{"formula": "BaAg₂BiS₄", "sg": "I-42m", "xc": "r2SCAN+rVV10", "electrons per atom (filled shells, Bi 6p)": 2.2, "electrons per atom (filled shells, S 3p)": 4.9, "band centre from the Fermi level (filled shells, S 3p) [eV]": -2.90}